Crystal & Space group & Theory & Mean hole mass within the layers in HSE06 [mₑ] \\
\hline
LiTlS (lithium thallium sulfide) & R-3m & HSE06 & 1.21 \\